{"formula": "monoclinic TlMgMnCl5", "sg": "C2/c", "xc": "r2SCAN+U+rVV10", "density-of-states mass of conduction electrons [mₑ]": 4.0, "effective density of states in the conduction band at 300 K [cm⁻³]": 2e+20, "energy separation to the next conduction band of the same spin [eV]": 0.00, "m_h* [mₑ]": 2.0, "m*_DOS,h [mₑ]": 2.8, "VB effective density of states at 300 K [cm⁻³]": 1.2e+20}
{"formula": "C18H16FNO2", "sg": "P21", "xc": "r2SCAN+rVV10", "density-of-states mass of conduction electrons [mₑ]": 15, "effective density of states in the conduction band at 300 K [cm⁻³]": 1.5e+21, "gap to the next-higher conduction band [eV]": 0.00, "m_h* [mₑ]": 19, "m*_DOS,h [mₑ]": 13, "VB effective density of states at 300 K [cm⁻³]": 1.1e+21}
{"formula": "tetragonal BiCrHfO6", "sg": "P4_2nm", "xc": "r2SCAN+U", "density-of-states mass of conduction electrons [mₑ]": 1.6, "effective density of states in the conduction band at 300 K [cm⁻³]": 5e+19, "energy separation to the next conduction band of the same spin [eV]": 0.00, "m_h* [mₑ]": 13, "m*_DOS,h [mₑ]": 15, "VB effective density of states at 300 K [cm⁻³]": 1.5e+21}
{"formula": "cubic Li6HO(PO4)", "sg": "F-43m", "xc": "r2SCAN", "density-of-states mass of conduction electrons [mₑ]": 5.1, "effective density of states in the conduction band at 300 K [cm⁻³]": 2.9e+20, "gap to the next-higher conduction band [eV]": 0.67, "m_h* [mₑ]": 10, "m*_DOS,h [mₑ]": 13, "VB effective density of states at 300 K [cm⁻³]": 1.2e+21}
{"formula": "monoclinic RbNaLi6Si2O8", "sg": "C2/m", "xc": "r2SCAN", "density-of-states mass of conduction electrons [mₑ]": 0.54, "effective density of states in the conduction band at 300 K [cm⁻³]": 9.9e+18, "gap to the next-higher conduction band [eV]": 1.07, "m_h* [mₑ]": 7.8, "m*_DOS,h [mₑ]": 8.5, "VB effective density of states at 300 K [cm⁻³]": 6.2e+20}
{"formula": "monoclinic KHgBrF2", "sg": "P2_1/m", "xc": "r2SCAN+rVV10", "density-of-states mass of conduction electrons [mₑ]": 0.59, "effective density of states in the conduction band at 300 K [cm⁻³]": 1.1e+19, "gap to the next-higher conduction band [eV]": 1.60, "m_h* [mₑ]": 6.4, "m*_DOS,h [mₑ]": 9.8, "VB effective density of states at 300 K [cm⁻³]": 7.7e+20}
{"formula": "monoclinic Au2SiTe3", "sg": "Cc", "xc": "r2SCAN+rVV10", "density-of-states mass of conduction electrons [mₑ]": 1.7, "effective density of states in the conduction band at 300 K [cm⁻³]": 5.5e+19, "gap to the next-higher conduction band [eV]": 0.01, "m_h* [mₑ]": 0.95, "m*_DOS,h [mₑ]": 3.5, "VB effective density of states at 300 K [cm⁻³]": 1.6e+20}
{"formula": "rhombohedral NaTlB2Cl8", "sg": "R-3", "xc": "r2SCAN+rVV10", "density-of-states mass of conduction electrons [mₑ]": 4.0, "effective density of states in the conduction band at 300 K [cm⁻³]": 2e+20, "gap to the next-higher conduction band [eV]": 0.13, "m_h* [mₑ]": 6.1, "m*_DOS,h [mₑ]": 14, "VB effective density of states at 300 K [cm⁻³]": 1.3e+21}